Calculated properties

Formula  Space group  Theory  Result
Sn(SeO3)2  Pa-3  r2SCAN meta-GGA  O 2p orbital occupancy per atom 4.9; centre of gravity of the occupied O 2p states with respect to the top of the valence band -2.34 eV
CaAlB14  Imma  r2SCAN meta-GGA  Ca 3d partial density of states at the Fermi level per eV per Ca atom 0.18; Al 3p partial density of states at the Fermi level per eV per Al atom 0.065; B 2p partial density of states at the Fermi level per eV per B atom 0.054
alpha-Li4Zn(PO4)2  -  r2SCAN meta-GGA  electron DOS mass mde 0.63 m_0; effective DOS Nc (T = 300 K) 1.3e+19 cm⁻³; spacing of the two lowest CBs 0.99 eV; hole eff. mass 9.2 m_0; valence band DOS mass 12 m_0; valence-band effective DOS at 300 K 1.1e+21 cm⁻³
Ti2Co2Ga intermetallic  P4/mbm  r2SCAN meta-GGA  ε2^inter(3 eV) 21; ε2^inter(5 eV) 9.4